Calculated properties

Task: estimate the r²SCAN result for Pb4ScTa3O13 (R3m).
Answer: energy offset between the first and second valence bands 0.00 eV

Q: What does r²SCAN give for Ta3SnC2 (P63/mmc)?
A: The imaginary part of the interband dielectric function at 0.5 eV is 83, the imaginary part of the interband dielectric function at 0.75 eV is 50, the imaginary part of the interband dielectric function at 1 eV is 57, the imaginary part of the interband dielectric function at 1.25 eV is 45, the imaginary part of the interband dielectric function at 1.5 eV is 31 and the imaginary part of the interband dielectric function at 2 eV is 23.

Q: What does r2SCAN+rVV10 give for C15H11FN2O3S (P-1)?
A: The E_hull is 273 meV per atom, the crystal binding energy relative to isolated atoms is 5.17 eV/atom and the volumetric mass density is 1.60 g/cc.

Task: estimate the HSE result for TiCoIrSn (I-4m2).
Answer: ΔE_f -0.49 eV/atom

Task: estimate the HSE06+SOC result for free carriers (electrons) in La2Mo2O9 (P1) (remark: The electrons are so heavy that they may hop rather than move in bands, which the calculation assumes).
Answer: thermoelectric power at 900 K and a carrier density of 1e+18 cm⁻³ -760 μV K⁻¹, thermoelectric power at 900 K and a carrier density of 1e+19 cm⁻³ -562 μV K⁻¹, thermoelectric power at 900 K and a carrier density of 1e+20 cm⁻³ -363 μV K⁻¹ and thermoelectric power at 900 K and a carrier density of 1e+21 cm⁻³ -160 μV K⁻¹

Q: What does rVV10 give for In2Ga2Se2STe (Cm) (remark: doubtful: the gap is so narrow that the bands may be inverted)?
A: The m_e* is 0.12 m_e.

Q: What does HSE give for Ba2SrBi2 (Cmc21)?
A: The calculated lowest direct bandgap is 1.33 eV, the calculated E_g (with SOC) is 0.88 eV and the calculated SOC-corrected minimum direct gap is 0.95 eV.

Task: estimate the r²SCAN result for CaYPt2Ga4 (Amm2).
Answer: ΔE_f -0.93 eV/atom

Q: What does r²SCAN give for InP3O9 (Cc)?
A: The elastic modulus c44 is 36.8 GPa, the elastic modulus c55 is 31.7 GPa, the elastic modulus c66 is 47.3 GPa, the elastic modulus c15 is -14.6 GPa, the elastic modulus c25 is -4.8 GPa and the elastic modulus c35 is -5.4 GPa.

Task: estimate the AMSET (on r2SCAN's bands) result for Ba2Sr2BiSbTe (P212121) (light: sun, lifetime: 1, gap: HSE06, bands: semilocal, shift: 0.4) (remark: with an input set by hand).
Answer: hole mobility in the cell 40.3 cm² V⁻¹ s⁻¹

Q: What does r2SCAN+rVV10 with HSE06 band edges give for a Pr atom occupying an As lattice site in orpiment (As2S3) (P21/c) (4e site at (0.1, 0.31, 0.23), most favorable growth conditions for the defect) (remark: further charges may be stable)?
A: The formation energy ΔE_f with the Fermi level at the center of the bandgap is 1.22 eV.

Task: estimate the r²SCAN result for paracelsian (BaAl2Si2O8).
Answer: electron DOS effective mass 0.48 m_e, N_C (300 K) 8.3e+18 cm⁻³, energy separation between the two lowest conduction bands 1.34 eV, hole mass 32 m_e, density-of-states mass m_d* for holes 19 m_e and effective DOS N_v (T = 300 K) 2.1e+21 cm⁻³